Computed values

With r2SCAN, we obtain for Ni4As (I4/m) a hyperbolic bandwidth of 0.00 eV and an average imaginary part of the interband relative permittivity (800–2500 nm) of 39.

Calculations on MgRh2Ga3 (Cmmm, no. 65) with r2SCAN yield a hyperbolic bandwidth of 0.00 eV and an average imaginary part of the interband relative permittivity (800–2500 nm) of 16.

With r2SCAN, we obtain for La2Pd5Sn (I4mm) a hyperbolic bandwidth of 0.00 eV and an average imaginary part of the interband relative permittivity (800–2500 nm) of 43.

With r2SCAN, we obtain for La2Ag2In3 (C2/m) a hyperbolic bandwidth of 0.00 eV and an average imaginary part of the interband relative permittivity (800–2500 nm) of 39.

Calculations on YCuZn (C2/m, no. 12) with r2SCAN yield a hyperbolic bandwidth of 0.00 eV and an average imaginary part of the interband relative permittivity (800–2500 nm) of 45.

With r2SCAN, we obtain for Mg5TaIr6 (Immm, no. 71) a hyperbolic bandwidth of 0.00 eV and an average imaginary part of the interband relative permittivity (800–2500 nm) of 30.

Calculations on Ca3Cu7Al2 (R-3m, no. 166) with r2SCAN yield a hyperbolic bandwidth of 0.00 eV and an average imaginary part of the interband relative permittivity (800–2500 nm) of 56.

Calculations on RuCuAl2 (P4/mmm, no. 123) with r2SCAN yield a hyperbolic bandwidth of 0.00 eV and an average imaginary part of the interband relative permittivity (800–2500 nm) of 16.

Calculations on LaNiRhGaSn (P4/nmm, no. 129) with r2SCAN yield a hyperbolic bandwidth of 0.00 eV and an average imaginary part of the interband relative permittivity (800–2500 nm) of 31.

With r2SCAN, we obtain for La6CoIn2 (C2/m, no. 12) a hyperbolic bandwidth of 0.00 eV and an average imaginary part of the interband relative permittivity (800–2500 nm) of 38.

With r2SCAN, we obtain for TiVCr (Imma) a hyperbolic bandwidth of 0.00 eV and an average imaginary part of the interband relative permittivity (800–2500 nm) of 48.

With r2SCAN, we obtain for CaPt2Zn9 (I41/amd) a hyperbolic bandwidth of 0.00 eV and an average imaginary part of the interband relative permittivity (800–2500 nm) of 57.

With r2SCAN, we obtain for NiAl2 (I4/mcm, no. 140) a hyperbolic bandwidth of 0.00 eV and an average imaginary part of the interband relative permittivity (800–2500 nm) of 34.

Calculations on Ca2Pd3Ga4Al (P-4m2, no. 115) with r2SCAN yield a hyperbolic bandwidth of 0.00 eV and an average imaginary part of the interband relative permittivity (800–2500 nm) of 42.

Calculations on Sr2Ag6ZnIn (C2/m, no. 12) with r2SCAN yield a hyperbolic bandwidth of 0.00 eV and an average imaginary part of the interband relative permittivity (800–2500 nm) of 41.

Calculations on Pt2AuIn4 (R-3m, no. 166) with r2SCAN yield a hyperbolic bandwidth of 0.00 eV and an average imaginary part of the interband relative permittivity (800–2500 nm) of 34.